Calculated properties

crystal	symmetry	theory	result
In6AsP2Sb3	C2/m	DFT-HSE06	volume of the conventional unit cell 589.9 Å³; number of formula units Z 2; volume per atom 24.58 Å³
BaGa2In2	I4/mmm, no. 139	DFT-r2SCAN	cell volume V 267.3 Å³; number of atoms in the cell 10
Ag3Au8Cu2	P2/m, no. 10	DFT-r2SCAN	unit cell volume (Z = 1) 220.6 Å³; volume per atom 16.97 Å³
B4ThW	Cmmm, no. 65	DFT-r2SCAN	unit cell volume (Z = 4) 272.9 Å³; volume per atom 11.37 Å³
AsAu	P4/nmm, no. 129	r²SCAN+rVV10	unit cell volume 76.19 Å³; number of formula units Z 2
CaRuO3	Pnma	DFT-r2SCAN	unit-cell volume (Z = 4) 226.6 Å³; volume per atom 11.33 Å³
GaInN12Sc10	C2/m, no. 12	DFT-PBE	conventional cell volume (48 atoms) 553.9 Å³; volume per atom 11.54 Å³
Ga4As3P	P-43m	PBE+D3(BJ)	cell volume (8 atoms) 179.2 Å³